r²SCAN shifted to the HSE06 gap predicts that Ba2GdPaO6 (C2/m) has a refractive index at long wavelengths of 1.94, an electronic permittivity of 3.77, a refractive index at 589 nm of 1.97, a birefringence at long wavelengths of 0.022, a birefringence at 589 nm of 0.023 and a Abbe number of 46.

r²SCAN shifted to the HSE06 gap gives Cs2AgScF6 (Fm-3m) a refractive index at long wavelengths of 1.57, an electronic permittivity of 2.45, a refractive index at 589 nm of 1.58, a Abbe number of 73, an onset of direct absorption at 1 per μm of 6.36 eV and a theoretical onset above band gap of 0.64 eV.

r²SCAN shifted to the HSE06 gap gives Ba₃Sr₅Ti₈O₂₄ (P4/mmm) a refractive index at long wavelengths of 2.26, an electronic permittivity of 5.10, a refractive index at 589 nm of 2.35, a birefringence at long wavelengths of 0.001, a birefringence at 589 nm of 0.002 and a Abbe number of 17.

r²SCAN shifted to the HSE06 gap gives Yb(SeO₃)Cl (Pnma) a refractive index at long wavelengths of 1.74, an electronic permittivity of 3.03, a refractive index at 589 nm of 1.76, a birefringence at long wavelengths of 0.080, a birefringence at 589 nm of 0.084 and a Abbe number of 41.

r²SCAN+rVV10 shifted to the HSE06 gap gives BiHg₄Se₂Cl₅ (P2₁/c) a refractive index at long wavelengths of 2.35, an electronic permittivity of 5.54, a refractive index at 589 nm of 2.52, a birefringence at long wavelengths of 0.196, a birefringence at 589 nm of 0.273 and a Abbe number of 10.

r²SCAN shifted to the HSE06 gap gives AgHgPS₃ (Cc) a refractive index at long wavelengths of 2.75, an electronic permittivity of 7.54, a refractive index at 589 nm of 3.09, a birefringence at long wavelengths of 0.239, a birefringence at 589 nm of 0.367 and an onset of direct absorption at 1 per μm of 2.41 eV.

r²SCAN+U shifted to the HSE06 gap predicts that Cs₃MoF₆ (I4/mmm) has a refractive index at long wavelengths of 1.54, an electronic permittivity of 2.38, a refractive index at 589 nm of 1.56, a birefringence at long wavelengths of 0.007, a birefringence at 589 nm of 0.007 and a Abbe number of 58.

r²SCAN+rVV10 shifted to the HSE06 gap gives KCu₂VBr₈ (P1̄) a refractive index at long wavelengths of 2.98, an electronic permittivity of 8.86, a refractive index at 589 nm of 1.94, a birefringence at long wavelengths of 0.458, a birefringence at 589 nm of 0.720 and an onset of direct absorption at 1 per μm of 0.63 eV.

When ZnMn2O4 (hetaerolite, I41/amd) is measured, the refractive index is 2.34 (at 589 nm, in the basal plane). r²SCAN+U shifted to the HSE06 gap gives ZnMn₂O₄ (zinc manganite) (Fddd) a refractive index at long wavelengths of 2.12, an electronic permittivity of 4.49, a refractive index at 589 nm of 2.20, a birefringence at long wavelengths of 0.275, a birefringence at 589 nm of 0.288 and a Abbe number of 16.

r²SCAN+rVV10 shifted to the HSE06 gap gives Ag₂Al₂TeSe₃ (C2) a refractive index at long wavelengths of 2.52, an electronic permittivity of 6.35, a refractive index at 589 nm of 2.73, a birefringence at long wavelengths of 0.067, a birefringence at 589 nm of 0.064 and an onset of direct absorption at 1 per μm of 2.37 eV.

r²SCAN+rVV10 shifted to the HSE06 gap gives AgAlSiSe₄ (I4̄) a refractive index at long wavelengths of 2.45, an electronic permittivity of 6.01, a refractive index at 589 nm of 2.59, a birefringence at long wavelengths of 0.058, a birefringence at 589 nm of 0.057 and a Abbe number of 13.

r²SCAN+U shifted to the HSE06 gap predicts that Fe₄O₂(O₃)(AsO₄)₃(O₂)₂ (Cmm2) has a refractive index at long wavelengths of 1.62, an electronic permittivity of 2.61, a refractive index at 589 nm of 1.66, a birefringence at long wavelengths of 0.121, a birefringence at 589 nm of 0.155 and a Abbe number of 16.

r²SCAN+rVV10 shifted to the HSE06 gap predicts that FrRbBr₂ (R3̄m) has a refractive index at long wavelengths of 1.63, an electronic permittivity of 2.67, a refractive index at 589 nm of 1.66, a birefringence at long wavelengths of 0.004, a birefringence at 589 nm of 0.004 and a Abbe number of 37.

r²SCAN+U+rVV10 shifted to the HSE06 gap predicts that Ca3MnI8 (R-3m) has a refractive index at long wavelengths of 1.98, an electronic permittivity of 3.93, a refractive index at 589 nm of 2.04, a birefringence at long wavelengths of 0.026, a birefringence at 589 nm of 0.031 and a Abbe number of 23.

r²SCAN+rVV10 shifted to the HSE06 gap gives Cs₂SrZnCl₆ (Fm3̄m) a refractive index at long wavelengths of 1.71, an electronic permittivity of 2.94, a refractive index at 589 nm of 1.74, a Abbe number of 46, an onset of direct absorption at 1 per μm of 6.17 eV and a theoretical onset above band gap of 0.31 eV.

r²SCAN+rVV10 shifted to the HSE06 gap gives Rb6US6 (R-3) a refractive index at long wavelengths of 2.08, an electronic permittivity of 4.33, a refractive index at 589 nm of 2.26, a birefringence at long wavelengths of 0.028, a birefringence at 589 nm of 0.049 and an onset of direct absorption at 1 per μm of 2.78 eV.

r²SCAN shifted to the HSE06 gap predicts that CuScOTe (P4/nmm) has a refractive index at long wavelengths of 3.07, an electronic permittivity of 9.45, a refractive index at 589 nm of 3.64, a birefringence at long wavelengths of 0.006, a birefringence at 589 nm of 0.153 and an onset of direct absorption at 1 per μm of 2.11 eV.

r²SCAN+rVV10 shifted to the HSE06 gap predicts that C₁₈H₁₇Cl₂NO₅ (P1) has a refractive index at long wavelengths of 1.74, an electronic permittivity of 3.04, a refractive index at 589 nm of 1.79, a birefringence at long wavelengths of 0.205, a birefringence at 589 nm of 0.248 and an onset of direct absorption at 1 per μm of 3.49 eV.

r²SCAN shifted to the HSE06 gap gives Ce₃BeCrS₇ (P6₃) a refractive index at long wavelengths of 2.49, an electronic permittivity of 6.20, a refractive index at 589 nm of 3.00, a birefringence at long wavelengths of 0.032, a birefringence at 589 nm of 0.306 and an onset of direct absorption at 1 per μm of 2.12 eV.

r²SCAN shifted to the HSE06 gap predicts that Pb₃CuGe₅O₁₄ (C2/c) has a refractive index at long wavelengths of 1.91, an electronic permittivity of 3.65, a refractive index at 589 nm of 1.95, a birefringence at long wavelengths of 0.035, a birefringence at 589 nm of 0.039 and a Abbe number of 38.

r²SCAN shifted to the HSE06 gap predicts that KNb(PO₄)₂ (C2/c) has a refractive index at long wavelengths of 1.79, an electronic permittivity of 3.19, a refractive index at 589 nm of 1.83, a birefringence at long wavelengths of 0.044, a birefringence at 589 nm of 0.054 and a Abbe number of 22.

r²SCAN+rVV10 shifted to the HSE06 gap gives C11H12O5 (P-1) a refractive index at long wavelengths of 1.62, an electronic permittivity of 2.63, a refractive index at 589 nm of 1.64, a birefringence at long wavelengths of 0.082, a birefringence at 589 nm of 0.086 and a Abbe number of 63.

r²SCAN+rVV10 shifted to the HSE06 gap gives SbNS (P2₁/c) a refractive index at long wavelengths of 2.33, an electronic permittivity of 5.42, a refractive index at 589 nm of 2.60, a birefringence at long wavelengths of 0.361, a birefringence at 589 nm of 0.597 and an onset of direct absorption at 1 per μm of 2.35 eV.

r²SCAN shifted to the HSE06 gap predicts that CeTi₂O₆ (C2/c) has a refractive index at long wavelengths of 2.38, an electronic permittivity of 5.67, a refractive index at 589 nm of 2.52, a birefringence at long wavelengths of 0.168, a birefringence at 589 nm of 0.187 and a Abbe number of 11.

r²SCAN shifted to the HSE06 gap predicts that Er₃Au₃Sb₄ (I4̄3d) (remark: 4f levels left out) has a refractive index at long wavelengths of 4.60, an electronic permittivity of 21.2, a refractive index at 589 nm of 5.42, an onset of direct absorption at 1 per μm of 1.28 eV, a theoretical onset above band gap of 0.31 eV and an onset of direct absorption at 10 per μm of 1.62 eV.

r²SCAN+rVV10 shifted to the HSE06 gap gives NaBaP (P-62m) a refractive index at long wavelengths of 2.70, an electronic permittivity of 7.28, a refractive index at 589 nm of 3.25, a birefringence at long wavelengths of 0.001, a birefringence at 589 nm of 0.108 and an onset of direct absorption at 1 per μm of 1.67 eV.

r²SCAN+rVV10 shifted to the HSE06 gap gives Ba₂UPuS₆ (P2₁/c) a refractive index at long wavelengths of 2.51, an electronic permittivity of 6.31, a refractive index at 589 nm of 2.92, a birefringence at long wavelengths of 0.074, a birefringence at 589 nm of 0.281 and an onset of direct absorption at 1 per μm of 1.82 eV.

r²SCAN shifted to the HSE06 gap gives PbBiVO₅ (C2/m) a refractive index at long wavelengths of 2.26, an electronic permittivity of 5.10, a refractive index at 589 nm of 2.34, a birefringence at long wavelengths of 0.083, a birefringence at 589 nm of 0.090 and a Abbe number of 21.

r²SCAN+rVV10 shifted to the HSE06 gap predicts that Mg3Se2S (Cc) has a refractive index at long wavelengths of 2.05, an electronic permittivity of 4.22, a refractive index at 589 nm of 2.13, a birefringence at long wavelengths of 0.000, a birefringence at 589 nm of 0.000 and a Abbe number of 20.

r²SCAN shifted to the HSE06 gap predicts that Ag₃PS₃ (P2₁/c) has a refractive index at long wavelengths of 2.68, an electronic permittivity of 7.19, a refractive index at 589 nm of 2.96, a birefringence at long wavelengths of 0.091, a birefringence at 589 nm of 0.145 and an onset of direct absorption at 1 per μm of 2.59 eV.

r²SCAN shifted to the HSE06 gap gives Rb₂Ag(CO₃)₂ (C2/m) a refractive index at long wavelengths of 2.44, an electronic permittivity of 5.95, a birefringence at long wavelengths of 1.908, a birefringence at 589 nm of 0.497, an onset of direct absorption at 1 per μm of 1.83 eV and a theoretical onset above band gap of 0.01 eV.

r²SCAN+rVV10 shifted to the HSE06 gap predicts that Rb₂Si₂S₅ (C2/c) has a refractive index at long wavelengths of 1.98, an electronic permittivity of 3.93, a refractive index at 589 nm of 2.04, a birefringence at long wavelengths of 0.013, a birefringence at 589 nm of 0.015 and a Abbe number of 24.